Simulation summary

wurtzite InP in P63mc, Mg on In's site, in the growth that favours it most | r²SCAN+rVV10 with HSE06 band edges | formation energy with Fermi level at valence band top (charge 0): 1.11 eV | formation energy with Fermi level at valence band top (charge -1): 1.17 eV